Simulation summary

formula, symmetry, method, logarithmic derivative of the magnetic moment with respect to volume, bulk modulus under hydrostatic loading [GPa]
LaYCo2Si4, Pm, r²SCAN, 1.87, 123
Gd4Ru6O19, I23, r²SCAN, 0.04, 133